Computed values

| formula | space group | theory | result |
|---|---|---|---|
| InCuRuSc | Pmmm, no. 47 | r²SCAN | ħω_p 5.19 eV; root-mean-square Fermi velocity 5.78 ×10⁵ m/s; ρ0λ product 11.2 ×10⁻¹⁶ Ω m²; minimum unscreened plasma frequency 4.57 eV; largest principal plasma frequency 5.54 eV; ρλ product along the best axis 10.3 ×10⁻¹⁶ Ω m² |
| InPd3Sr4 | Pmm2, no. 25 | r²SCAN | ħω_p 2.91 eV; root-mean-square Fermi velocity 4.92 ×10⁵ m/s; ρ0λ product 31.0 ×10⁻¹⁶ Ω m²; minimum unscreened plasma frequency 1.91 eV; largest principal plasma frequency 3.58 eV; ρλ product along the best axis 21.7 ×10⁻¹⁶ Ω m² |
| Sc3TaAl8 | R3m | r²SCAN | ħω_p 2.64 eV; root-mean-square Fermi velocity 3.51 ×10⁵ m/s; ρ0λ product 25.7 ×10⁻¹⁶ Ω m²; minimum unscreened plasma frequency 2.06 eV; largest principal plasma frequency 2.88 eV; ρλ product along the best axis 21.6 ×10⁻¹⁶ Ω m² |
| RuWNbTa | F-43m, no. 216 | r²SCAN | ħω_p 3.97 eV; root-mean-square Fermi velocity 6.12 ×10⁵ m/s; ρ0λ product 20.3 ×10⁻¹⁶ Ω m² |
| NiTa2Ge | P2_1/m, no. 11 | r²SCAN | ħω_p 3.76 eV; root-mean-square Fermi velocity 3.46 ×10⁵ m/s; ρ0λ product 12.6 ×10⁻¹⁶ Ω m²; minimum unscreened plasma frequency 3.24 eV; largest principal plasma frequency 4.59 eV; ρλ product along the best axis 8.56 ×10⁻¹⁶ Ω m² |
| AuAgMgY | F-43m, no. 216 | r²SCAN | ħω_p 5.85 eV; root-mean-square Fermi velocity 7.06 ×10⁵ m/s; ρ0λ product 10.6 ×10⁻¹⁶ Ω m² |
| Au5Pd2Mn | Pbam, no. 55 | r²SCAN | ħω_p 5.06 eV; root-mean-square Fermi velocity 7.84 ×10⁵ m/s; ρ0λ product 16.3 ×10⁻¹⁶ Ω m²; minimum unscreened plasma frequency 4.79 eV; largest principal plasma frequency 5.22 eV; ρλ product along the best axis 14.9 ×10⁻¹⁶ Ω m² |
| La6As2Te3S | C2/m, no. 12 | r2SCAN+rVV10 | ħω_p 2.55 eV; root-mean-square Fermi velocity 4.34 ×10⁵ m/s; ρ0λ product 34.9 ×10⁻¹⁶ Ω m²; minimum unscreened plasma frequency 2.13 eV; largest principal plasma frequency 2.80 eV; ρλ product along the best axis 29.4 ×10⁻¹⁶ Ω m² |